Ba2LaAg5S6 (barium lanthanum silver sulfide) (space group C2/m, monoclinic), F_S center, lattice site 4i, frac. coords [0.41, 0, 0.26]; r2SCAN with HSE06 band edges; zero phonon line (electron capture at charge 0): 1.18 eV; relaxation energy (electron capture at charge 0): 0.45 eV; mean phonon energy (electron capture at charge 0): 21 meV; lower bound on the Huang Rhys factor (electron capture at charge 0): 21.5; classical barrier to nonradiative capture (electron capture at charge 0): 0.29 eV; emission peak if radiative (electron capture at charge 0): 0.73 eV
high-temperature clinoenstatite (magnesium metasilicate), Li_Mg center, 4e (0, 0.74, 0.25); r2SCAN with HSE06 band edges (remark: further charges may be stable); zero phonon line (electron capture at charge 0): 4.60 eV; relaxation energy (electron capture at charge 0): 1.43 eV; mean phonon energy (electron capture at charge 0): 83 meV; lower bound on the Huang Rhys factor (electron capture at charge 0): 17.1; classical barrier to nonradiative capture (electron capture at charge 0): 1.77 eV; emission peak if radiative (electron capture at charge 0): 3.18 eV
barium sulfate (space group Pnma, orthorhombic), Na_Ba center; r2SCAN with HSE06 band edges (remark: further charges may be stable); zero phonon line (electron capture at charge 0): 6.43 eV; relaxation energy (electron capture at charge 0): 1.51 eV; mean phonon energy (electron capture at charge 0): 75 meV; classical barrier to nonradiative capture (electron capture at charge 0): 3.99 eV; emission peak if radiative (electron capture at charge 0): 4.91 eV; emission width at 300 K (electron capture at charge 0): 0.84 eV
Ba6SrZr(BO3)6 (space group R-3), O vacancy, site 18f at 0.01 0.26 0.2; r2SCAN with HSE06 band edges; zero phonon line (hole capture at charge 0): 3.25 eV; relaxation energy (hole capture at charge 0): 1.08 eV; mean phonon energy (hole capture at charge 0): 105 meV; emission peak if radiative (hole capture at charge 0): 2.17 eV; emission width at 300 K (hole capture at charge 0): 0.81 eV
Ba2BN2F (space group Pnma), N on B's site; r2SCAN with HSE06 band edges (remark: further charges may be stable); zero phonon line (electron capture at charge +2): 2.21 eV; classical barrier to nonradiative capture (electron capture at charge +2): 0.05 eV
6H-rubidium magnesium fluoride, Li_Mg center, 4f (1/3, 2/3, z) with z = 0.65; r2SCAN with HSE06 band edges (remark: further charges may be stable); zero phonon line (electron capture at charge 0): 6.17 eV; relaxation energy (electron capture at charge 0): 2.47 eV; mean phonon energy (electron capture at charge 0): 57 meV; lower bound on the Huang Rhys factor (electron capture at charge 0): 43.5; classical barrier to nonradiative capture (electron capture at charge 0): 1.39 eV; emission peak if radiative (electron capture at charge 0): 3.70 eV
Li8Nb2O9 (lithium niobium oxide) (space group P-1, triclinic), v_Li center, lattice site 2i, frac. coords [0.45, 0.12, 0.26]; r2SCAN with HSE06 band edges; zero phonon line (electron capture at charge 0): 3.48 eV; relaxation energy (electron capture at charge 0): 1.66 eV; mean phonon energy (electron capture at charge 0): 62 meV; lower bound on the Huang Rhys factor (electron capture at charge 0): 26.9; classical barrier to nonradiative capture (electron capture at charge 0): 0.50 eV; emission peak if radiative (electron capture at charge 0): 1.82 eV
Ag2SnTeS2 (space group Imm2, orthorhombic), v_Te center; r2SCAN+rVV10 with HSE06 band edges; zero phonon line (hole capture at charge -1): 0.76 eV; relaxation energy (hole capture at charge -1): 0.13 eV; emission peak if radiative (hole capture at charge -1): 0.63 eV; emission width at 300 K (hole capture at charge -1): 0.19 eV
CuAu-I ordered InGaAs2 (space group P-4m2, tetragonal), Fe_Ga center; r2SCAN+rVV10 with HSE06 band edges; zero phonon line (hole capture at charge -1): 0.54 eV; relaxation energy (hole capture at charge -1): 0.06 eV; emission peak if radiative (hole capture at charge -1): 0.48 eV; emission width at 300 K (hole capture at charge -1): 0.13 eV
C21H14BrClN2 (space group P-1, triclinic), v_Cl center; r2SCAN+rVV10 with HSE06 band edges (remark: further charges may be stable); zero phonon line (hole capture at charge -1): 3.38 eV; relaxation energy (hole capture at charge -1): 0.57 eV; mean phonon energy (hole capture at charge -1): 107 meV; classical barrier to nonradiative capture (hole capture at charge -1): 3.51 eV; emission peak if radiative (hole capture at charge -1): 2.82 eV; emission width at 300 K (hole capture at charge -1): 0.59 eV
BaAgSF (space group P4/nmm, tetragonal), O_F center; r2SCAN with HSE06 band edges (remark: further charges may be stable); zero phonon line (electron capture at charge 0): 2.25 eV
Ca3Ge4 (space group P63/m), interstitial H; r2SCAN with HSE06 band edges (remark: further charges may be stable); zero phonon line (hole capture at charge -1): 0.42 eV; relaxation energy (hole capture at charge -1): 0.08 eV; emission peak if radiative (hole capture at charge -1): 0.34 eV; emission width at 300 K (hole capture at charge -1): 0.16 eV
InAl3N4 (indium aluminum nitride) (space group Cm, monoclinic), Mn_In center; r2SCAN with HSE06 band edges; zero phonon line (electron capture at charge +1): 1.95 eV
ZnGa2GeN4 (space group I-42m, tetragonal), Li_Zn center; r2SCAN with HSE06 band edges (remark: further charges may be stable); zero phonon line (electron capture at charge 0): 2.51 eV; relaxation energy (electron capture at charge 0): 0.66 eV; mean phonon energy (electron capture at charge 0): 56 meV; lower bound on the Huang Rhys factor (electron capture at charge 0): 11.9; classical barrier to nonradiative capture (electron capture at charge 0): 1.29 eV; emission peak if radiative (electron capture at charge 0): 1.85 eV
magnesium orthotellurate (space group R3, rhombohedral), v_O center, Wyck. 9b, frac. coords. 0.05 0.37 0.28; r2SCAN with HSE06 band edges (remark: further charges may be stable); zero phonon line (electron capture at charge +2): 2.67 eV; relaxation energy (electron capture at charge +2): 1.65 eV; mean phonon energy (electron capture at charge +2): 58 meV; lower bound on the Huang Rhys factor (electron capture at charge +2): 28.4; classical barrier to nonradiative capture (electron capture at charge +2): 0.16 eV; emission peak if radiative (electron capture at charge +2): 1.03 eV
hafnium molybdate (space group P-31c, trigonal), Cl_O center, lattice site 12i, frac. coords [0.05, 0.36, 0.8]; r2SCAN+rVV10 with HSE06 band edges (remark: further charges may be stable); zero phonon line (hole capture at charge 0): 3.57 eV; relaxation energy (hole capture at charge 0): 1.01 eV; mean phonon energy (hole capture at charge 0): 82 meV; lower bound on the Huang Rhys factor (hole capture at charge 0): 12.4; classical barrier to nonradiative capture (hole capture at charge 0): 1.61 eV; emission peak if radiative (hole capture at charge 0): 2.56 eV
Ge4Se3S (space group Pmn21, orthorhombic), v_Se center, Wyck. 4b, frac. coords. 0.25 0.27 0.95; r2SCAN with HSE06 band edges (remark: further charges may be stable; By its imaginary polar vibration the perfect crystal would distort at 0 K, and these numbers are for the undistorted form); zero phonon line (electron capture at charge +2): 0.81 eV; relaxation energy (electron capture at charge +2): 0.40 eV; mean phonon energy (electron capture at charge +2): 11 meV; lower bound on the Huang Rhys factor (electron capture at charge +2): 38.1; classical barrier to nonradiative capture (electron capture at charge +2): 0.10 eV; emission peak if radiative (electron capture at charge +2): 0.41 eV
WMo2Te2Se4 (space group P3m1, trigonal), v_Se center, position 1a, x/a = 0, y/b = 0, z/c = 0.39; r2SCAN+rVV10 with HSE06 band edges; zero phonon line (hole capture at charge -1): 0.55 eV; relaxation energy (hole capture at charge -1): 0.10 eV; mean phonon energy (hole capture at charge -1): 19 meV; lower bound on the Huang Rhys factor (hole capture at charge -1): 5.1; classical barrier to nonradiative capture (hole capture at charge -1): 0.52 eV; emission peak if radiative (hole capture at charge -1): 0.45 eV
quartz-type BAsO4 (space group P3121), N on O's site, site 6c at 0.13 0.72 0.29; r2SCAN with HSE06 band edges; zero phonon line (hole capture at charge -1): 3.34 eV; relaxation energy (hole capture at charge -1): 1.06 eV; mean phonon energy (hole capture at charge -1): 101 meV; lower bound on the Huang Rhys factor (hole capture at charge -1): 10.5; classical barrier to nonradiative capture (hole capture at charge -1): 1.23 eV; emission peak if radiative (hole capture at charge -1): 2.28 eV
alpha-pentalithium aluminate, N_O center, 8c site (0.01, 0.51, 0.75); r2SCAN with HSE06 band edges; zero phonon line (electron capture at charge 0): 3.32 eV; relaxation energy (electron capture at charge 0): 1.06 eV; mean phonon energy (electron capture at charge 0): 81 meV; lower bound on the Huang Rhys factor (electron capture at charge 0): 13.1; emission peak if radiative (electron capture at charge 0): 2.27 eV
V2O5 (space group Cmcm), O vacancy, site 8f at 0 0.25 0.57; r2SCAN+rVV10 with HSE06 band edges (remark: further charges may be stable; From another starting structure this defect rearranged the whole cell, so a lower form exists, its energies are upper limits, and its levels may be wrong); zero phonon line (hole capture at charge +1): 2.77 eV; relaxation energy (hole capture at charge +1): 0.56 eV; mean phonon energy (hole capture at charge +1): 89 meV; classical barrier to nonradiative capture (hole capture at charge +1): 2.15 eV; emission peak if radiative (hole capture at charge +1): 2.20 eV; emission width at 300 K (hole capture at charge +1): 0.54 eV
zircon-type holmium arsenate, H_i center; r2SCAN with HSE06 band edges; zero phonon line (hole capture at charge -1): 3.91 eV; relaxation energy (hole capture at charge -1): 1.42 eV; mean phonon energy (hole capture at charge -1): 56 meV; lower bound on the Huang Rhys factor (hole capture at charge -1): 25.5; classical barrier to nonradiative capture (hole capture at charge -1): 1.09 eV; emission peak if radiative (hole capture at charge -1): 2.49 eV
SrCaSe2 (space group P4/nmm), Se vacancy, site 2c at 0.25 0.25 0.38; r2SCAN+rVV10 with HSE06 band edges (remark: further charges may be stable); zero phonon line (electron capture at charge +2): 1.55 eV; relaxation energy (electron capture at charge +2): 0.52 eV; mean phonon energy (electron capture at charge +2): 21 meV; lower bound on the Huang Rhys factor (electron capture at charge +2): 25.2; classical barrier to nonradiative capture (electron capture at charge +2): 0.50 eV; emission peak if radiative (electron capture at charge +2): 1.02 eV
tribarium silicate (space group I4/mcm, tetragonal), v_Ba center, 8h site at (0.18, 0.68, 0); r2SCAN with HSE06 band edges (remark: further charges may be stable); zero phonon line (electron capture at charge -1): 3.82 eV; relaxation energy (electron capture at charge -1): 0.87 eV; mean phonon energy (electron capture at charge -1): 41 meV; lower bound on the Huang Rhys factor (electron capture at charge -1): 21.4; classical barrier to nonradiative capture (electron capture at charge -1): 2.49 eV; emission peak if radiative (electron capture at charge -1): 2.95 eV
beta-silicon nitride, Br_N center, 2c position, (x, y, z) = (1/3, 2/3, 0.25); r2SCAN with HSE06 band edges (remark: further charges may be stable); zero phonon line (hole capture at charge 0): 3.15 eV; relaxation energy (hole capture at charge 0): 1.07 eV; mean phonon energy (hole capture at charge 0): 74 meV; classical barrier to nonradiative capture (hole capture at charge 0): 1.01 eV; emission peak if radiative (hole capture at charge 0): 2.08 eV; emission width at 300 K (hole capture at charge 0): 0.70 eV
MgAs2 (magnesium arsenide) (space group I4122, tetragonal), Sn_As center; r2SCAN with HSE06 band edges; zero phonon line (hole capture at charge -1): 0.75 eV; relaxation energy (hole capture at charge -1): 0.21 eV; mean phonon energy (hole capture at charge -1): 23 meV; lower bound on the Huang Rhys factor (hole capture at charge -1): 9.1; classical barrier to nonradiative capture (hole capture at charge -1): 0.35 eV; emission peak if radiative (hole capture at charge -1): 0.54 eV
NASICON-type NaHf2(AsO4)3, Mg_Na center; r2SCAN with HSE06 band edges; zero phonon line (hole capture at charge -1): 3.81 eV; relaxation energy (hole capture at charge -1): 1.64 eV; mean phonon energy (hole capture at charge -1): 65 meV; lower bound on the Huang Rhys factor (hole capture at charge -1): 25.2; classical barrier to nonradiative capture (hole capture at charge -1): 0.72 eV; emission peak if radiative (hole capture at charge -1): 2.17 eV
leiteite (zinc metaarsenite), Dy_Zn center; r2SCAN+rVV10 with HSE06 band edges; zero phonon line (hole capture at charge 0): 3.48 eV; relaxation energy (hole capture at charge 0): 1.40 eV; mean phonon energy (hole capture at charge 0): 41 meV; classical barrier to nonradiative capture (hole capture at charge 0): 0.77 eV; emission peak if radiative (hole capture at charge 0): 2.08 eV; emission width at 300 K (hole capture at charge 0): 0.70 eV
ZnAlAsSe (space group R3m, rhombohedral), F_Se center; r2SCAN with HSE06 band edges; zero phonon line (hole capture at charge -1): 1.24 eV; relaxation energy (hole capture at charge -1): 0.53 eV; mean phonon energy (hole capture at charge -1): 21 meV; lower bound on the Huang Rhys factor (hole capture at charge -1): 24.9; classical barrier to nonradiative capture (hole capture at charge -1): 0.24 eV; emission peak if radiative (hole capture at charge -1): 0.71 eV
boron subarsenide (space group R-3m, rhombohedral), v_As center; r2SCAN with HSE06 band edges; zero phonon line (electron capture at charge +1): 1.79 eV; relaxation energy (electron capture at charge +1): 0.21 eV; mean phonon energy (electron capture at charge +1): 64 meV; lower bound on the Huang Rhys factor (electron capture at charge +1): 3.3; classical barrier to nonradiative capture (electron capture at charge +1): 2.90 eV; emission peak if radiative (electron capture at charge +1): 1.57 eV
wolframite-type gallium tantalate, H_i center; r2SCAN with HSE06 band edges (remark: further charges may be stable); zero phonon line (hole capture at charge 0): 4.52 eV; relaxation energy (hole capture at charge 0): 1.05 eV; mean phonon energy (hole capture at charge 0): 70 meV; lower bound on the Huang Rhys factor (hole capture at charge 0): 15.0; classical barrier to nonradiative capture (hole capture at charge 0): 2.85 eV; emission peak if radiative (hole capture at charge 0): 3.47 eV
HoTaO4 (space group C2/c), interstitial Ta; r2SCAN with HSE06 band edges; zero phonon line (hole capture at charge +3): 2.92 eV; relaxation energy (hole capture at charge +3): 0.88 eV; mean phonon energy (hole capture at charge +3): 56 meV; lower bound on the Huang Rhys factor (hole capture at charge +3): 15.7; classical barrier to nonradiative capture (hole capture at charge +3): 1.19 eV; emission peak if radiative (hole capture at charge +3): 2.04 eV